Computed values

r2SCAN+rVV10 run on AuIn15Se16S8 [Cm] finished: average volume per atom = 32.1 Å3/atom
r2SCAN run on HfTiRuRh [P4mm] finished: spectral reflectance R(λ) at 450 nm = 49 %, spectral reflectance R(λ) at 550 nm = 47 %, spectral reflectance R(λ) at 633 nm = 46 %, spectral reflectance R(λ) at 650 nm = 46 %
r2SCAN run on Mg₂Zr₂Zn [I4/mmm, No. 139] finished: modulus of rigidity (G) = 36.6 GPa, Young's modulus of elasticity = 92.8 GPa, Poisson's ratio (μ) = 0.27, D_calc = 4.77 g/cc, B = 65.7 GPa
r2SCAN+U run on RbTl2VF6 [P21/c] finished: mean atoms-in-molecules (AIM) basin volume for Rb = 25.3 Å3, mean atoms-in-molecules (AIM) basin volume for Tl = 31.0 Å3, mean atoms-in-molecules (AIM) basin volume for V = 7.8 Å3, mean atoms-in-molecules (AIM) basin volume for F = 15.4 Å3
r2SCAN+rVV10 run on Ag₂AuSbTe₄ [P2/m, No. 10] finished: resistivity × MFP, worst axis = 46.8 ×10⁻¹⁶ Ω m²
LAK run on PbRuTeO6 [P312], at 5 GPa finished: average volume per atom = 13.8 Å3/atom
HSE06 run on Cu(C₄H₄N₂)(SCN) [P2₁, No. 4], Si_N defect, site at 0.23 0.88 0.29, multiplicity 2, Wyckoff letter a finished: (0/1+) CTL above the VBM = 0.24 eV, (0/1+) CTL below the CBM = 2.27 eV, (1-/0) CTL above the VBM = 0.78 eV, (1-/0) CTL below the CBM = 1.72 eV
HSE12 run on K₃ScCl₆ [R3̄, No. 148] finished: frequency of the lowest Γ-point optical mode (negative values denote imaginary frequencies) = 54.46 cm-1
r2SCAN run on Ta₃AlC₂ MAX phase, evaluated at temperature T = 300 K finished: cubic anharmonic force as a percentage of the harmonic force at classical thermal displacements = 12, four-phonon percentage of the total scattering rate of heat-carrying phonons = 8, coherence contribution to lattice thermal conductivity in percent = 0.00
r2SCAN run on cubic Laves phase ZrCo₂ finished: Curie temperature (Tc) = 479 K, mean-field critical temperature = 818 K, ΘCW = 818 K, energy span of the magnon dispersion = 608 meV
r2SCAN shifted to the HSE06 gap run on Li₃B₇O₁₂ [P1̄, No. 2] finished: refractive index n (λ → ∞) = 1.55, ion-clamped dielectric constant = 2.42, RI at 589 nm = 1.56, Δn (long-wavelength limit) = 0.049, birefringence (λ = 589 nm) = 0.050, constringence = 89
r2SCAN run on Hf₂Au₃ [I4/mmm, No. 139] finished: density of states at the Fermi energy including spin-orbit interaction = 0.63 per eV per atom
r2SCAN+rVV10 run on Ba₁₁InSb₂As₇ [Iba2, No. 45] finished: average volume per atom = 34.8 Å3/atom
PBEsol run on Zr₂AlC [R3̄m, No. 166] finished: average volume per atom = 16.9 Å3/atom
HSE06 run on ordered Mg₀.₅Cd₀.₂₅Zn₀.₂₅Se [I4̄2m, No. 121], Vac_Se defect finished: (0/2+) CTL above the VBM = 1.53 eV, (0/2+) CTL below the CBM = 1.19 eV
HSE06 run on CsFeMoO₅ [P2₁, No. 4] finished: average volume per atom = 23.0 Å3/atom
r2SCAN with spin–orbit coupling run on Ta₂PtSe₇ [C2/m, No. 12], CB electrons (remark: The undoped crystal's own electrons and holes change the coefficient by 10 μV/K or more up to 10²⁰ per cm³ at 300 K, up to 10²¹ at 600 K and up to 10²¹ at 900 K, and the second set's often at heavier doping and lower temperature too. Those values hang on the overlap, and on giving electrons and holes the same relaxation time. r2SCAN can close a real gap. HSE06 gives these bands no gap) finished: maximum PF/τ at 300 K = 2.1 ×10¹⁰ W/(m K² s), maximum PF/τ at 600 K = 3.5 ×10¹⁰ W/(m K² s), maximum PF/τ at 900 K = 3.9 ×10¹⁰ W/(m K² s)
r2SCAN run on Sr₃Ti₃O₈ [P4/mmm, No. 123] (remark: the magnetic order is undecided) finished: magnetization M = 0.00 μB/atom
HSE06 run on β-gallium sesquioxide [C2/m, No. 12], Gaᵢ–N_O finished: total spin moment for q = +2 = 0 μ_B, total spin moment for q = 0 = 0 μ_B
r2SCAN+rVV10 run on I4/mmm Bi2O2Se(103) on F-43m SiGe(110) finished: work per unit area to separate the interface into two free surfaces = 1.54 J m⁻², shortest nearest-neighbor distance across the interface = 1.68 Å
optPBE-vdW run on Sc2InAl2N5 [Imm2], (010) surface, 8.8 Å film (remark: doubtful: it includes the strain energy of another functional's geometry) finished: surface energy = 1.03 J m⁻²
r2SCAN run on VFeIr₆ [P4/mmm, No. 123] finished: maximum spin moment within an atomic sphere = 3.29 μ_B
r2SCAN run on amorphous Sr₂₀Ti₂₀O₆₀ (at.%), W_Ti defect, site-averaged, EF at the VBM, relative to bcc W and ω-Ti (remark: the same calculation in HSE06 failed its lab check; a learned potential made the glass) finished: ΔHf of the defect, charge state +2 = -0.66 eV, ΔHf of the defect, charge state +1 = 1.93 eV, ΔHf of the defect, charge state 0 = 4.89 eV, ΔHf of the defect, charge state -1 = 8.25 eV
r2SCAN run on Ba2IrGa3 [P63/mmc] finished: unscreened free-electron (Drude) plasma energy = 3.52 eV, minimum unscreened plasma energy over polarizations = 2.99 eV, energy of the lowest plasmon mode = 11.44 eV, solar absorptance αs (opaque) = 47 %, daylight transmission at 10 nm thickness = 36 %, energy width ΔE of the hyperbolic window = 0.00 eV
r2SCAN+rVV10 run on CsKMoSe₄ [P2₁/m, No. 11] finished: mean atoms-in-molecules (AIM) basin volume for Cs = 37.5 Å3, mean atoms-in-molecules (AIM) basin volume for K = 21.6 Å3, mean atoms-in-molecules (AIM) basin volume for Mo = 16.3 Å3, mean atoms-in-molecules (AIM) basin volume for Se = 39.2 Å3
BLYP run on ytterbium dichloride (YbCl₂) [Pbca, No. 61] finished: formation energy = -2.33 eV per atom [expt.: formation enthalpy -191.1 kcal/mol, or -2.762 eV/atom (298 K)]
HSE06 run on magnesium metagermanate (MgGeO₃) [Pbca, No. 61], under biaxial strain of -1.5% in the (001) plane finished: frequency of the lowest Γ-point optical mode (negative values denote imaginary frequencies) = 59.92 cm-1
r2SCAN and r2SCAN+rVV10 run on Tl4O3 [P21/m] finished: static k value = 36.7
r2SCAN run on Zr₂Pd₂AlSb [I4̄2d, No. 122] finished: k²_max (thickness-shear mode) = 0.6 %, maximum effective transverse piezoelectric coefficient e31,f = 0.31 C/m2, largest piezoelectric energy harvesting (PEH) figure of merit = 0.46 GPa
r2SCAN+U and HSE06 run on VP₂O₇ [P2₁, No. 4] finished: stiffness coefficient c44 = 79.6 GPa, stiffness coefficient c55 = 38.8 GPa, stiffness coefficient c66 = 58.3 GPa, stiffness coefficient c15 = -26.7 GPa, stiffness coefficient c25 = -38.3 GPa, stiffness coefficient c35 = -22.7 GPa
r2SCAN run on CrFeIr2 [P4/mmm], 193Ir Mössbauer spectrum finished: δ(Ir) relative to metallic Ir = 0.84 mm/s
r2SCAN run on Sm₂MgHfO₆ [P2₁/c, No. 14] finished: D_calc = 7.96 g/cc, energy above the convex hull of competing phases = 3 meV atom⁻¹